Formula  Space group  Case  Theory  Remark  Result
HgGeSe  Pmn21  n-type carriers  HSE06+SOC  -  thermopower at 900 K for a doping level of 1e+18 cm⁻³ -133 μV K⁻¹; thermopower at 900 K for a doping level of 1e+19 cm⁻³ -252 μV K⁻¹; thermopower at 900 K for a doping level of 1e+20 cm⁻³ -175 μV K⁻¹
tantalum(IV) telluride  Pnma  -  r2SCAN+rVV10  -  exfoliation energy 32.2 meV/Å²; per-atom exfoliation energy 128 meV/atom; monolayer DOS at E_F 0.56 per eV per atom; Φ_monolayer 5.01 eV; monolayer thickness between outermost atomic centers 4.08 Å
AgCs4Br2Cl  P2/m  -  r2SCAN+rVV10  -  average electron effective mass 0.68 m_0
Cu2SiS3  Cmc21  -  DFT (r2SCAN)  -  r²SCAN adhesion energy per unit area on silver (001) 0.36 J/m²
Y5Bi2O6F9  Cmc21  -  hybrid DFT (HSE06)  -  phonon mean free path at which the normalized cumulative κ_L reaches 0.5 (BTE with HSE06, T = 300 K) 1.4 nm; directionally averaged lattice thermal conductivity κ_L of the isotopically pure crystal at 300 K from the HSE06 phonon BTE 1.29 W m⁻¹ K⁻¹; 4ph share of the total scattering rate of heat-carrying phonons at 300 K (HSE06 phonon BTE) 15.0 %
OsNaH2Cl8  C2/m  -  r2SCAN+rVV10 shifted to the HSE06 gap  -  refractive index extrapolated to infinite wavelength 1.99; ε_inf 3.97; index of refraction at 589 nm 2.26; optical anisotropy Δn in the long-wavelength limit 0.066; optical birefringence at 589 nm 0.297; direct absorption onset at α = 1 μm⁻¹ 2.32 eV
monoclinic lithium zirconium oxide  C2/c  n-type carriers  r2SCAN+SOC  -  thermopower at 300 K for a doping level of 1e+18 cm⁻³ -486 μV K⁻¹; thermopower at 300 K for a doping level of 1e+19 cm⁻³ -291 μV K⁻¹; thermopower at 300 K for a doping level of 1e+20 cm⁻³ -121 μV K⁻¹; thermopower at 300 K for a doping level of 1e+21 cm⁻³ -57 μV K⁻¹
Co3NiMgO8  R-3m  -  r2SCAN+U  -  E_above_hull 107 meV/atom; theoretical density 4.72 g/cc
VTaSr2O6  I4/m  -  r2SCAN+U  -  E_f -3.25 eV per atom
Sr3GeH2  Cmcm  -  r2SCAN+rVV10 shifted to the HSE06 gap  -  refractive index along the a axis at 589 nm 2.71; refractive index along the b axis at 589 nm 4.46; refractive index along the c axis at 589 nm 2.71
wurtzite magnesium telluride  -  oxygen substitutional on tellurium  hybrid DFT (HSE06)  -  charge-state transition level (0/-1) referenced to the VBM 2.96 eV; charge-state transition level (0/-1) under the CBM 0.42 eV
RbPaF6  Cmme  holes  r2SCAN+SOC  The holes are so heavy that they may hop rather than move in bands, which the calculation assumes  thermopower at 900 K for a doping level of 1e+18 cm⁻³ 869 μV K⁻¹; thermopower at 900 K for a doping level of 1e+19 cm⁻³ 671 μV K⁻¹; thermopower at 900 K for a doping level of 1e+20 cm⁻³ 473 μV K⁻¹; thermopower at 900 K for a doping level of 1e+21 cm⁻³ 275 μV K⁻¹